{"formula": "tetragonal Ga₂MoVZr₂", "sg": "P4̄m2, #115", "xc": "PBEsol+DMFT", "electronic specific-heat coefficient γ [mJ/(mol K²)]": 9.906}
{"formula": "tetragonal RhHfLa", "sg": "P4/nmm, #129", "xc": "r2SCAN", "formation energy relative to the convex hull [meV/atom]": 0.0, "E_coh [eV atom⁻¹]": 5.89, "DOS(EF) [per eV per atom]": 0.99, "bare Sommerfeld coefficient [mJ/(mol K²)]": 6.99, "density [g/cm3]": 9.58, "DFT+SOC formation energy [eV atom⁻¹]": -0.645}
{"formula": "tetragonal RuCuNi₆Co₄", "sg": "I4/mmm, #139", "xc": "PBEsol+DMFT", "electronic specific-heat coefficient γ [mJ/(mol K²)]": 210.7}
{"formula": "EuPd2Si2", "sg": "I4/mmm", "xc": "r2SCAN", "formation energy relative to the convex hull [meV/atom]": 0.0, "E_coh [eV atom⁻¹]": 4.79, "DOS(EF) [per eV per atom]": 0.76, "bare Sommerfeld coefficient [mJ/(mol K²)]": 9.00, "density [g/cm3]": 7.86}
{"formula": "monoclinic Rh₆Ni₂V", "sg": "C2/m, #12", "xc": "r2SCAN", "formation energy relative to the convex hull [meV/atom]": 50, "E_coh [eV atom⁻¹]": 5.32, "DOS(EF) [per eV per atom]": 1.13, "bare Sommerfeld coefficient [mJ/(mol K²)]": 24.03, "density [g/cm3]": 11.17}
{"formula": "orthorhombic In₄CuPdSc₂", "sg": "Amm2, #38", "xc": "r2SCAN", "formation energy relative to the convex hull [meV/atom]": 43, "E_coh [eV atom⁻¹]": 3.69, "DOS(EF) [per eV per atom]": 0.36, "bare Sommerfeld coefficient [mJ/(mol K²)]": 6.88, "density [g/cm3]": 7.43}
{"formula": "TaAs", "sg": "I41md", "xc": "PBEsol", "αV/3 (300 K) [10⁻⁶/K]": 5.933, "overall Grueneisen parameter (T = 300 K)": 1.503, "isobaric heat capacity Cp at T = 300 K [J/(mol K)]": 46.70, "S(298.15 K) [J/(mol K)]": 60.66}
{"formula": "rhombohedral RhV₃Hf₂", "sg": "R3̄m, #166", "xc": "r2SCAN", "formation energy relative to the convex hull [meV/atom]": 0.0, "E_coh [eV atom⁻¹]": 5.74, "DOS(EF) [per eV per atom]": 0.44, "bare Sommerfeld coefficient [mJ/(mol K²)]": 6.24, "density [g/cm3]": 10.52, "DFT+SOC formation energy [eV atom⁻¹]": -0.379}
{"formula": "triclinic Ir₂Ni₅Cr₂", "sg": "P1̄, #2", "xc": "r2SCAN", "formation energy relative to the convex hull [meV/atom]": 93, "E_coh [eV atom⁻¹]": 4.96, "DOS(EF) [per eV per atom]": 0.99, "bare Sommerfeld coefficient [mJ/(mol K²)]": 20.88, "density [g/cm3]": 12.14, "DFT+SOC formation energy [eV atom⁻¹]": -0.025}
{"formula": "D019 Ti3Ga", "sg": "P63/mmc", "xc": "PBEsol+DMFT", "electronic specific-heat coefficient γ [mJ/(mol K²)]": 9.224}
{"formula": "orthorhombic FeMn₃", "sg": "Amm2, #38", "xc": "r2SCAN", "formation energy relative to the convex hull [meV/atom]": 150, "E_coh [eV atom⁻¹]": 3.44, "DOS(EF) [per eV per atom]": 0.96, "bare Sommerfeld coefficient [mJ/(mol K²)]": 9.04, "density [g/cm3]": 6.89}
{"formula": "tetragonal Mg₄SrGe₂", "sg": "P4₂/mnm, #136", "xc": "r2SCAN", "formation energy relative to the convex hull [meV/atom]": 34, "E_coh [eV atom⁻¹]": 2.73, "DOS(EF) [per eV per atom]": 0.33, "bare Sommerfeld coefficient [mJ/(mol K²)]": 5.46, "density [g/cm3]": 3.41}
{"formula": "tetragonal HgLi₂I₄", "sg": "P4̄2m, #111", "xc": "PBEsol", "lowest zone-center optical phonon frequency (negative if imaginary) [cm^-1]": 31.94, "average ε∞": 4.534, "αV/3 (300 K) [10⁻⁶/K]": 28.12, "overall Grueneisen parameter (T = 300 K)": 0.916, "isobaric heat capacity Cp at T = 300 K [J/(mol K)]": 169.96, "S(298.15 K) [J/(mol K)]": 340.69}
{"formula": "monoclinic Nb₃Cs₂O₅Cl₇", "sg": "C2/c, #15", "xc": "r2SCAN+rVV10", "vibrational contribution to the entropy at 50 K [J/(mol K)]": 85, "vibrational contribution to the entropy at 100 K [J/(mol K)]": 206, "vibrational contribution to the entropy at 200 K [J/(mol K)]": 400, "vibrational contribution to the entropy at 298 K [J/(mol K)]": 539, "vibrational contribution to the entropy at 600 K [J/(mol K)]": 811, "vibrational contribution to the entropy at 1000 K [J/(mol K)]": 1022}
{"formula": "lacunar spinel Mo₄AlS₈", "sg": "F4̄3m, #216", "xc": "r2SCAN", "molar heat capacity at constant volume at 50 K [J/(mol K)]": 36, "molar heat capacity at constant volume at 100 K [J/(mol K)]": 118, "molar heat capacity at constant volume at 200 K [J/(mol K)]": 230, "molar heat capacity at constant volume at 298 K [J/(mol K)]": 274, "molar heat capacity at constant volume at 600 K [J/(mol K)]": 311, "molar heat capacity at constant volume at 1000 K [J/(mol K)]": 320}
{"formula": "tetragonal Ce₃SiN₅", "sg": "I4/mcm, #140", "xc": "r2SCAN", "formation energy relative to the convex hull [meV/atom]": 0.0, "E_coh [eV atom⁻¹]": 6.10, "DOS(EF) [per eV per atom]": 0.44, "bare Sommerfeld coefficient [mJ/(mol K²)]": 9.27, "density [g/cm3]": 7.20}